Compound & Symmetry & System & Method & Remark & Result \\
\hline
Ba2CaC6O6N6 & R-3 & (0001) surface plane, Ba termination above C3O3N3 & r2SCAN & - & Ba surface-atom displacement along the outward normal, referenced to the slab center -0.63 Å \\
ordered GaSb0.75As0.25 & I-42m & arsenic vacancy, in the growth that favours it most & r2SCAN+rVV10 with HSE06 band edges & - & defect formation energy E^f for a mid-gap Fermi level 2.31 eV \\
Cr2GaC & R-3m & - & r2SCAN & - & interband contribution to ε_2 at 0.5 eV 34; interband contribution to ε_2 at 0.75 eV 38; interband contribution to ε_2 at 1 eV 35; interband contribution to ε_2 at 1.25 eV 29; interband contribution to ε_2 at 1.5 eV 34; interband contribution to ε_2 at 2 eV 24 \\
Pb6STe5 & C2/m & - & PET-OMat-S (machine-learned potential) & - & V/N 34.0 A^3/atom \\
C5H4N2O7U & P21/c & - & r2SCAN+rVV10 & - & convex hull distance ΔE_hull 148 meV/atom; E_coh per atom 5.53 eV atom⁻¹; mass density 3.67 g/cc; formation enthalpy with spin-orbit coupling -1.147 eV atom⁻¹ \\
BaB2H6 & R3m & - & r2SCAN+rVV10 & - & splitting of the top two valence bands 1.08 eV \\
SrCa2Zn4 & Immm & - & r2SCAN & - & occupation n_3d per Zn atom 10; barycentre of the filled part of the Zn 3d band referenced to the Fermi energy -7.36 eV \\
CaCuN & P42/mmc & cobalt incorporated on the copper sublattice, in the growth that favours it most & r2SCAN with HSE06 band edges & further charges may be stable & formation energy at the VBM for charge state +2 -0.05 eV; formation energy at the VBM for charge state +1 -0.50 eV; formation energy at the VBM for charge state 0 0.05 eV; formation energy at the VBM for charge state -1 2.11 eV \\
Sn3Sb & C222 & - & r2SCAN+rVV10 & - & DOS at the Fermi level 0.52 per eV per atom \\
Ta2Nb3Mo2 & R-3m & - & r2SCAN & - & Mo NQCC (absolute value) 0.183 MHz; maximum molybdenum nuclear quadrupole resonance (NQR) frequency 0.055 MHz \\
NiAl(110) bonded to Ta-terminated Ta2AlC(0001) & - & - & r2SCAN+rVV10 & - & work of interfacial separation per unit area 4.48 J m⁻²; metal–substrate work of adhesion W_a (not exceeding 2σ_metal) 4.00 J m⁻²; wetting angle θ 0 deg; interfacial separation 2.19 Å \\
ordered Hf0.5Ti0.5O2 & I41/a & (001) surface plane, 2 O termination above HfTi & r2SCAN & - & energy of occupied surface states above the valence band maximum 0.24 eV; mean in-plane tensile surface stress 3.3 N/m \\
Sr2Sn3O8 & C2/m & conduction electrons & r2SCAN+SOC & - & absolute Seebeck coefficient S(T = 300 K) at doping level N = 1e+18 cm⁻³ -366 μV K⁻¹; absolute Seebeck coefficient S(T = 300 K) at doping level N = 1e+19 cm⁻³ -179 μV K⁻¹; absolute Seebeck coefficient S(T = 300 K) at doping level N = 1e+20 cm⁻³ -52 μV K⁻¹ \\
Ca6Pt2N & P21/c & - & r2SCAN & - & calculated band gap 0.00 eV \\
Ag2CdTiS4 & Pmn21 & - & HSE06 & with a line 89% as strong at 394 cm⁻¹ & strongest IR-active phonon frequency from the HSE06 hybrid functional 407 cm^-1 \\
Th2N2Te & I4/mmm & conduction electrons & HSE06+SOC & - & maximum S²σ/τ at 300 K 17 ×10¹⁰ W/(m K² s); maximum S²σ/τ at 600 K 37 ×10¹⁰ W/(m K² s); maximum S²σ/τ at 900 K 57 ×10¹⁰ W/(m K² s) \\
PbMgBr4 & P2/m & - & r2SCAN+rVV10 & - & V/N 30.8 A^3/atom \\
Ca2BiMnO6 & Cmc21 & - & r2SCAN+U & - & mean Ca Bader volume 12.0 Å³; mean Bi Bader volume 20.1 Å³; mean Mn Bader volume 8.0 Å³; mean O Bader volume 15.5 Å³ \\
CaPd4Al3 & R-3m & - & r2SCAN & - & bulk modulus B 87 GPa \\
BaPbSn2Cl8 & P-1 & - & r2SCAN+rVV10 & - & electric field gradient (EFG) V_zz at barium nuclei 7.46 ×10²¹ V/m²; η_Q(Ba) 0.88; Ba NQCC (absolute value) 42.6 MHz; maximum barium nuclear quadrupole resonance (NQR) frequency 23.9 MHz; electric field gradient (EFG) V_zz at lead nuclei -7.70 ×10²¹ V/m²; η_Q(Pb) 0.25 \\
SrCaSi & P4/nmm & - & r2SCAN & - & calculated band gap 0.64 eV \\
Y3Ge6N11 & P4bm & (100) surface & r2SCAN+rVV10 & the crystal distorts in a learned potential & surface electron affinity χ from a semilocal functional 1.40 eV; semilocal ionisation potential IP = E_vac − E_V 4.61 eV \\
Au3Zn5 & C2/m & - & r2SCAN & - & ħω_p 5.24 eV; root mean square (RMS) electron velocity on the Fermi surface 10.9 ×10⁵ m/s; ρ_0 × λ 20.8 ×10⁻¹⁶ Ω m²; lowest plasma frequency ω_p 5.11 eV; maximum plasma frequency 5.44 eV; product of bulk resistivity and mean free path (ρ_0λ) along the optimal axis 18.4 ×10⁻¹⁶ Ω m² \\
Ca3Al2GeAs & Imm2 & spin-orbit: if heavy & linear response in r2SCAN & - & electron-phonon mass enhancement parameter λ 0.81 \\